Task: estimate the DFT-PBEsol result for cubic CsGeI3 (space group Pm-3m).
Answer: unit cell volume (Z = 1) 198.8 Å³ and volume per atom 39.77 Å³